Simulation summary

Q: What does r2SCAN+rVV10 give for B2BeCa2O6 [C2]?
A: The shear modulus is 27 GPa and the Young's modulus is 74 GPa.

Task: estimate the r²SCAN result for BaPr2S8Zn4 [P2/m].
Answer: shear modulus 25.2 GPa and Young's modulus 65.1 GPa

Q: What does r²SCAN give for TaCrGe [P-62m] (no spin)?
A: The shear modulus is 112 GPa and the Young's modulus is 287 GPa.

Q: What does r²SCAN give for CrKNaO4 [P-1] (ISPIN = 1)?
A: The shear modulus is 8 GPa and the Young's modulus is 22 GPa.